Calculated properties

compound, symmetry, system, theory, result
TbPdCuP2, I-4m2, -, "a learned potential, quasi-harmonic to first order, at constant pressure, on a structure that the potential relaxed and DFT didn't", Cp at room temperature (MLIP) 120.5 J/(mol K)
RbCdP, P63/mmc, element: Rb, "PBEsol, harmonic", "ratio of upper to lower edge frequency of the lowest phonon band gap (PBEsol, 1 if no gap) 1.9; PBEsol zero-point energy 23.8 meV per atom; vibrational entropy at 298 K (PBEsol) 129.6 J/(mol K); phonon band centre of the Rb sublattice (DFT-PBEsol) 70 cm-1; mean force constant of Rb (PBEsol) 26 N/m; 1D u_rms (Rb, 0 K, PBEsol) 0.0552 Å"
Pb2SnS3, P-3m1, -, PET-OMAD-S (machine-learned potential), wavenumber of the lowest-lying optical phonon at the Brillouin zone centre (negative if imaginary) 44.84 cm-1; average linear CTE at room temperature 28.82 ppm/K; basal-plane linear expansion coefficient α⊥ at room temperature 31.09 ppm/K; αc at room temperature 24.28 ppm/K; heat-capacity-weighted average of the mode Grüneisen parameters at room temperature 2.838; constant-pressure heat capacity at room temperature 156.12 J/(mol K)
InAlAsSb, P3m1, -, PET-OMAD-S (machine-learned potential), wavenumber of the lowest-lying optical phonon at the Brillouin zone centre (negative if imaginary) 43.13 cm-1; average linear CTE at room temperature 5.994 ppm/K; basal-plane linear expansion coefficient α⊥ at room temperature 6.179 ppm/K; αc at room temperature 5.623 ppm/K; heat-capacity-weighted average of the mode Grüneisen parameters at room temperature 0.688; constant-pressure heat capacity at room temperature 93.48 J/(mol K)